crystal, symmetry, system, functional, remark, result
V₅Ge₄, Pnma, "u: 3.1, j: 0.48, double counting: fixed, bands: pbesol, kelvin: 600", "PBEsol+DMFT at 600 K with U = 3.1 eV, J = 0.48 eV and a fixed double counting", -, magnetic-ion contribution to the states at the poorer edge of the DMFT gap (0 if there is no gap or a wide band sets it) 0.00 %
chalcopyrite MnGeAs₂, -, -, PBE+D3, -, spin moment per Mn atom 3.60 μ_B
SrCaAu2P2, Imm2, -, HSE06, -, energy relative to the composition-weighted average of SrAuP and CaAuP in their P63/mmc forms 8.868 meV/atom
FeCaP₂O₇, P-1, -, r²SCAN+U, -, ⟨q_Bader⟩(Ca) 1.68 e; ⟨q_Bader⟩(Fe) 1.56 e; ⟨q_Bader⟩(P) 3.88 e; ⟨q_Bader⟩(O) -1.57 e
m-HfO₂, -, pair made of Hf-site Ti and O-site C, r²SCAN, some electrons of C_O–Ti_Hf(-3) may be the host's own, (3-/2-) defect level above the top of the valence band 4.49 eV
monoclinic brownmillerite Co₂Ca₂O₅, P2/c, -, r²SCAN+U, -, magnetic moment 0.00 Bohr magnetons per atom
WK₂O₃S, C2/m, "neutral vacancy on the O sublattice (2-fold site), 28-atom simulation cell, with respect to the elemental phases", r²SCAN, -, formation energy E_f 5.28 eV
Cr₄GeSe₈, F-43m, T/K = 300, r²SCAN, -, upper cut-off frequency enclosing 50% of the integrated spectral thermal conductivity κ(ω) for 100 nm grains 49 cm-1; upper cut-off frequency enclosing 90% of the integrated spectral thermal conductivity κ(ω) for 100 nm grains 106 cm-1
CaAuZn, Pnma, -, r²SCAN, -, real part of the dielectric constant at a wavelength of 633 nm -3.1; absorptive part ε2 of the complex permittivity for 633 nm light 14
SnTi₃N₂, P6₃/mmc, -, r²SCAN, -, ⟨q_Bader⟩(Ti) 1.56 e; ⟨q_Bader⟩(Sn) -0.93 e; ⟨q_Bader⟩(N) -1.88 e
Sc₃YSe₄, Cmmm, -, r²SCAN, -, modulus of elasticity in shear 42.4 GPa; Young's modulus E 109 GPa; Poisson's ratio 0.29; theoretical density 5.26 g/cm^3; bulk modulus −V(∂P/∂V) 86.6 GPa; A^U 2.5
RbH₂I₃O₉, P1, "Rb-site Ca, 1a position, fractional coordinates 0.28, 0.63, 0.3, equilibrated with the crystal's decomposition phases", r²SCAN with HSE06 band edges, -, formation energy in the +1 charge state with the Fermi level at the valence band maximum -0.28 eV; formation energy in the 0 charge state with the Fermi level at the valence band maximum 3.25 eV; formation energy in the -1 charge state with the Fermi level at the valence band maximum 5.58 eV
NiMn2Te4, Fd-3m, (310) surface, r²SCAN, -, surface energy σ 0.40 J/m2
anatase (TiO₂), -, Ti-site Ba, HSE06, -, (3+/4+) defect level above the top of the valence band 0.96 eV; (3+/4+) defect level below the bottom of the conduction band 2.71 eV; (2+/3+) defect level above the top of the valence band 1.35 eV; (2+/3+) defect level below the bottom of the conduction band 2.32 eV; (0/2+) defect level above the top of the valence band 1.48 eV; (0/2+) defect level below the bottom of the conduction band 2.19 eV
α-AlBaF₅, -, -, r²SCAN, -, vibrational Helmholtz energy A_vib at 50 K 56 meV/atom; vibrational Helmholtz energy A_vib at 100 K 54 meV/atom; vibrational Helmholtz energy A_vib at 200 K 42 meV/atom; vibrational Helmholtz energy A_vib at 298 K 22 meV/atom; vibrational Helmholtz energy A_vib at 600 K -78 meV/atom; vibrational Helmholtz energy A_vib at 1000 K -266 meV/atom
HfCu₂Te₃, C2/m, "-3.6% strain along the [100] axis, no transverse cell relaxation", SevenNet-0 (machine-learned potential), -, "ΔE vs. the undeformed cell 6.630 meV/atom; σ (uniaxial, tension positive) -2.390 GPa"
C₄H₁₀N₄Na₂O₇, P-1, -, r²SCAN+rVV10, -, modulus of elasticity in shear 8.6 GPa; Young's modulus E 22.9 GPa; Poisson's ratio 0.33; theoretical density 1.80 g/cm^3; bulk modulus −V(∂P/∂V) 22.4 GPa; A^U 3.0
ordered Mg₀.₅Hg₀.₅S, Pna2₁, "(100) surface plane, 7.1 Å thin film", HSE06, -, calculated minimum vertical band gap 2.828 eV
tetragonal Mo₂N, -, -, r²SCAN, -, ε2^inter(0.5 eV) 116; ε2^inter(0.75 eV) 52; ε2^inter(1 eV) 28; ε2^inter(1.25 eV) 26; ε2^inter(1.5 eV) 25; ε2^inter(2 eV) 25
La2MgAu4Sn3, P-4m2, -, r²SCAN, -, L* 77; CIELAB a* 0.00; CIELAB b* 1; CIELAB chroma 1
MgTiZn6, P4/mmm, -, r²SCAN, -, bulk modulus K 88 GPa
Bi₃NaS₄, Pm-3m, -, r²SCAN+rVV10, -, theoretical density 6.66 g/cm^3; cohesive energy (E_coh) 3.11 eV atom⁻¹; density of states at the Fermi level 0.56 per eV per atom
Al₆PdZr₂, P-3m1, -, r²SCAN, -, magnitude of e²qQ/h at the Pd site 40.6 MHz; highest pure quadrupole resonance frequency of palladium 12.2 MHz; EFG tensor eigenvalue Vzz for Al 0.63 ×10²¹ V/m²; aluminum electric field gradient (EFG) asymmetry parameter 0.85; magnitude of e²qQ/h at the Al site 2.24 MHz; highest pure quadrupole resonance frequency of aluminum 0.606 MHz
ordered Mg₀.₂₅Cd₀.₇₅Te, I-42m, "interstitial H atom, Δμ at the growth limit of lowest defect ΔHf", r²SCAN+rVV10 with HSE06 band edges, -, defect formation enthalpy with the Fermi energy at midgap 2.07 eV